Calculated properties

Mg-Y-Lu compound Mg3Y2Lu in P4/mmm
functional: rMS-RPBEl
unit cell volume: 165.1 Å³
number of formula units Z: 1
volume per atom: 27.51 Å³